Calculations on holes in Ti3ZrBa4O12 (R-3m) with HSE06+SOC yield a thermopower at 300 K for a doping level of 1e+18 cm⁻³ of 639 μV/K, a thermopower at 300 K for a doping level of 1e+19 cm⁻³ of 441 μV/K, a thermopower at 300 K for a doping level of 1e+20 cm⁻³ of 246 μV/K and a thermopower at 300 K for a doping level of 1e+21 cm⁻³ of 90 μV/K.
Calculations on calcite-type FeBO3 (R-3c) with DFT-PBEsol yield a net spin moment of 0.00 Bohr magnetons per atom.
With DFT (r2SCAN), we obtain for Zn2Pt2ScLa (P-3m1) an avg. Bader charge (La) of 1.60 e, an avg. Bader charge (Sc) of 1.62 e, an avg. Bader charge (Pt) of -1.64 e and an avg. Bader charge (Zn) of 0.02 e.
Calculations on amorphous (SiO2)0.907(Li2O)0.093 with r2SCAN+rVV10 (remark: a learned potential made the glass) yield a vibrational specific heat (harmonic, T = 100 K) of 0.280 kJ/(kg K), a vibrational specific heat (harmonic, T = 150 K) of 0.443 kJ/(kg K), a vibrational specific heat (harmonic, T = 200 K) of 0.579 kJ/(kg K), a vibrational specific heat (harmonic, T = 250 K) of 0.693 kJ/(kg K), a vibrational specific heat (harmonic, T = 300 K) of 0.788 kJ/(kg K) and a vibrational specific heat (harmonic, T = 400 K) of 0.932 kJ/(kg K).
With HSE06+SOC, we obtain for holes in BaSi7P10 (P1) a thermopower at 900 K for a doping level of 1e+18 cm⁻³ of 695 μV/K, a thermopower at 900 K for a doping level of 1e+19 cm⁻³ of 504 μV/K, a thermopower at 900 K for a doping level of 1e+20 cm⁻³ of 307 μV/K and a thermopower at 900 K for a doping level of 1e+21 cm⁻³ of 111 μV/K.
With r2SCAN with HSE06 band edges, we obtain for Pr incorporated on the Zn sublattice in ordered inverse spinel TiZn2O4 (on the 4c site with fractional coordinates (0.25, 0.25, 0.62)) (remark: further charges may be stable) a ZPL for capture of a valence-band hole (initial charge state 0) of 3.67 eV, a lattice relaxation energy for hole capture by the 0 charge state of 0.77 eV, a ⟨ħω⟩ (h⁺ capture, initial q = 0) of 68 meV, a lower bound on the electron–phonon coupling strength (Huang–Rhys S) for hole capture at defect charge 0 of 11.2, a classical barrier for nonradiative hole capture in charge state 0 of 2.73 eV and a free-to-bound emission peak (radiative hole capture, initial q = 0) of 2.90 eV.
Calculations on PbSi4C (Imm2) with DFT-PBEsol yield a lowest optical phonon frequency at Γ (imaginary shown as negative) of 61.59 cm⁻¹.
With DFT (r2SCAN), we obtain for SrP7 (P2_1/c) a B/G ratio of 1.59, a longitudinal sound velocity vL of 5.21 km s⁻¹, a transverse elastic wave velocity vt of 3.05 km s⁻¹, a Debye velocity of 3.38 km s⁻¹, a Debye temperature (ΘD) of 359 K and a theoretical minimum κL of 0.80 W m⁻¹ K⁻¹.
Calculations on Ba2Mg6Si3 (P-62m) with DFT (r2SCAN) yield a stiffness matrix element C11 of 83.7 GPa, a stiffness matrix element C12 of 25.5 GPa, a stiffness matrix element C13 of 18.5 GPa, a stiffness matrix element C33 of 95.8 GPa and a stiffness matrix element C44 of 33.1 GPa.
Calculations on Pd5InGe (P4/mmm) with DFT (r2SCAN) yield a shear modulus of 55.5 GPa, an elastic modulus of 149 GPa, a lateral contraction ratio ν of 0.34, a crystal density of 10.6 g/cm³, a bulk modulus (K) of 160 GPa and an elastic anisotropy index Aᵁ of 0.36.
Calculations on Ti7MnSr6Ba2O22 (Cmm2) with r2SCAN+U yield a closest Ti–O contact distance of 1.92 Å, a closest Mn–O contact distance of 2.05 Å, a closest Sr–O contact distance of 2.70 Å and a closest Ba–O contact distance of 2.78 Å.
With DFT (r2SCAN), we obtain for ZrSrSe3 (Pnma) an atomic volume of 26.2 Å3/atom.
With DFT (r2SCAN), we obtain for InAu2Ba2 (P4/mbm) an interband part of Im ε(ω) at a photon energy of 0.5 eV of 77, an interband part of Im ε(ω) at a photon energy of 0.75 eV of 34, an interband part of Im ε(ω) at a photon energy of 1 eV of 24, an interband part of Im ε(ω) at a photon energy of 1.25 eV of 14, an interband part of Im ε(ω) at a photon energy of 1.5 eV of 13 and an interband part of Im ε(ω) at a photon energy of 2 eV of 9.6.
With DFT (r2SCAN), we obtain for a-Nd2O3/GaN (remark: a learned potential made the glass) a mass density of the insulator of 6.466 g/cm³ and an insulator ε∞ of 4.085.
With r2SCAN+SOC, we obtain for Ag6SeSCl2 (P1) a valence-band spin splitting of 25 meV, a SOC-induced conduction-band spin splitting of 0.00 meV and a spin-splitting parameter α of the conduction band of 0.09 eV Å.
With DFT (r2SCAN), we obtain for a disordered solid solution of CuAl(S0.107Se0.893)2 (I-42d) an atomic volume of 21.2 Å3/atom.
With DFT (r2SCAN), we obtain for VCrNi14 (P4/mmm) a V 3d PDOS at EF (states/eV/V atom) of 0.81, a Cr 3d PDOS at EF (states/eV/Cr atom) of 1.53 and a Ni 3d PDOS at EF (states/eV/Ni atom) of 1.20.
With DFT (r2SCAN), we obtain for RhNaCs2H6 (P-3m1) a bulk elastic modulus of 12 GPa.
With r2SCAN+rVV10, we obtain for AgRh2Ti3 (P4/mmm) a spin polarization near EF of 5.01 % and a maximum local spin moment of 0.815 μB.
With hybrid DFT (HSE06), we obtain for HfAg2S2Se (C2/m) (uniaxial strain ∥ [010]: +1%) a calculated energy band gap of 1.98 eV.
With DFT (r2SCAN), we obtain for a complex of Al incorporated on the Hf sublattice and La incorporated on the Hf sublattice in monoclinic HfO2 (P2_1/c) (remark: the host may rearrange around Al_Hf–La_Hf(+1); a lower state of Al_Hf–La_Hf(+1) may be missing; the host may rearrange around Al_Hf–La_Hf(0)) an ε(0/1+) − Ev of -0.39 eV.
With HISS, we obtain for Ti4CN3 (P-3m1) a N(E) within ~0.2 eV of EF of 0.236 states/eV per atom.
With HSE06+SOC, we obtain for holes in BiRhSe (P213) a max. power factor/τ (T = 300 K) of 14 ×10¹⁰ W/(m K² s), a max. power factor/τ (T = 600 K) of 41 ×10¹⁰ W/(m K² s) and a max. power factor/τ (T = 900 K) of 61 ×10¹⁰ W/(m K² s).
Calculations on Cs3HoSb2 (Ibam) with r2SCAN+rVV10 shifted to the HSE06 gap (remark: 4f levels left out) yield a calculated E_onset − Eg of 0.37 eV, an E_onset (direct absorption, α = 10/μm) of 2.26 eV, a direct-transition absorption coefficient α(589 nm) of 4.4 per μm and a maximum theoretical PV efficiency for a 0.5-micrometer-thick absorber (direct absorption only) of 20.1 %.